DFT results

PtTeSe on HfS2 by r2SCAN+rVV10 → interface binding energy 14.33 meV/Å^2, interfacial distance 3.342 angstrom, interface dipole -0.006 eV
HfNBr on In2Se3-tet by r2SCAN+rVV10 → interface binding energy 12.53 meV/Å^2, interfacial distance 3.541 angstrom, interface dipole -0.06 eV
monolayer WSTe stacked on monolayer HfSeS by r2SCAN+rVV10 (remark: unreliable, as it has next to no gap) → interface binding energy 16.20 meV/Å^2, interfacial distance 3.644 angstrom, interface dipole -0.305 eV
SnO on HfNCl by r2SCAN+rVV10 → interface binding energy 10.3 meV/Å^2, interfacial distance 3.89 angstrom, interface dipole 0.0574 eV